DFT results

Task: estimate the r²SCAN+rVV10 result for BiSnSe2I [No. 11].
Answer: electric field gradient Vzz at Bi 6.55 ×10²¹ V/m², (Vxx − Vyy)/Vzz at the Bi site 0.57, absolute value of the nuclear quadrupole coupling constant of bismuth 66.8 MHz, highest-frequency Bi NQR line 10.8 MHz, electric field gradient Vzz at Sn 13.2 ×10²¹ V/m² and (Vxx − Vyy)/Vzz at the Sn site 0.83

Q: What does DFT-r2SCAN give for Mg5Ag [No. 8]?
A: The electric field gradient Vzz at Ag is -0.83 ×10²¹ V/m² and the (Vxx − Vyy)/Vzz at the Ag site is 0.63.

Task: estimate the DFT-r2SCAN result for Ba2Ga3Al [No. 69].
Answer: electric field gradient Vzz at Al 1.17 ×10²¹ V/m², (Vxx − Vyy)/Vzz at the Al site 0.06, absolute value of the nuclear quadrupole coupling constant of aluminum 4.13 MHz and highest-frequency Al NQR line 1.24 MHz

Task: estimate the DFT-r2SCAN result for CaEu(CN2)Br2 [No. 8].
Answer: electric field gradient Vzz at Ca 1.35 ×10²¹ V/m², (Vxx − Vyy)/Vzz at the Ca site 0.87, absolute value of the nuclear quadrupole coupling constant of calcium 1.34 MHz, highest-frequency Ca NQR line 0.263 MHz, electric field gradient Vzz at Eu -3.51 ×10²¹ V/m² and (Vxx − Vyy)/Vzz at the Eu site 0.96